DFT results

We ran HSE06 with spin–orbit coupling on free holes in orthorhombic Mg3CaO4 in Cmmm and found that its peak relaxation-time-normalized power factor at 300 K is 13 ×10¹⁰ W/(m K² s), its peak relaxation-time-normalized power factor at 600 K is 37 ×10¹⁰ W/(m K² s) and its peak relaxation-time-normalized power factor at 900 K is 57 ×10¹⁰ W/(m K² s).
When tetragonal Au2Nb in I4/mmm is calculated with hybrid DFT (HSE06), the electronic density of states near the Fermi level (within about 0.4 eV) is 0.567 states/eV per atom.
We ran DFT (r2SCAN) on rhombohedral Ba7BiB6O18 in R-3 and found that its stiffness coefficient c11 is 87.5 GPa, its stiffness coefficient c12 is 34.2 GPa, its stiffness coefficient c13 is 52.9 GPa, its stiffness coefficient c33 is 130 GPa, its stiffness coefficient c44 is 31.7 GPa and its stiffness coefficient c14 is -5.8 GPa.
When the (10-10) surface plane of hexagonal Mo2P in P-62m is calculated with DFT (r2SCAN), the workfunction is 4.46 eV.